At the LDA level, InScN2 [R3m] shows a harmonic average of the effective mass of holes over crystal directions of 0.927 m_e. At the PBE level, monoclinic B2NP [Cm, no. 8] ((001) biaxial strain, ε = -0.75%) shows a harmonic average of the effective mass of holes over crystal directions of 0.404 m_e. At the PBEsol level, NaSbF6 [Fm-3m] (remark: doubtful) shows a harmonic average of the effective mass of holes over crystal directions of 5.140 m_e. According to r²SCAN, hexagonal YH2Cl [P6/mmm, no. 191] (remark: doubtful) has a harmonic average of the effective mass of holes over crystal directions of 0.126 m_e. At the PBEsol level, tetragonal PbTiO3 [P4mm, no. 99] ((001) biaxial strain, ε = -1%) shows a harmonic average of the effective mass of holes over crystal directions of 0.485 m_e, a G_Hill of 38.82 GPa, a polycrystalline Young's modulus (Hill) of 98.02 GPa, an elastic tensor component C11 of 230.2 GPa and an elastic tensor component C12 of 104.6 GPa. When unstrained PbTiO3 (P4mm) is measured, the Young's modulus is 81 GPa (298 K) and the C12 is 101 GPa (single crystal, Brillouin scattering). When unstrained PbTiO3 (tetragonal, P4mm) is measured, the C11 is 237 GPa. At the LDA level, tetragonal ordered AlAs0.5Sb0.5 [P-4m2, no. 115] ((001) biaxial strain, ε = +1.5%) shows a harmonic average of the effective mass of holes over crystal directions of 0.163 m_e. According to LAK, fluorite-type BaF2 (at 10 GPa) (remark: doubtful) has a harmonic average of the effective mass of holes over crystal directions of 3.096 m_e. According to PBEsol, tetragonal B4PAsSb2 [I-42m, no. 121] has a harmonic average of the effective mass of holes over crystal directions of 0.236 m_e, a G_Hill of 106.6 GPa, a polycrystalline Young's modulus (Hill) of 249.5 GPa, an elastic tensor component C11 of 234.1 GPa and an elastic tensor component C12 of 70.70 GPa.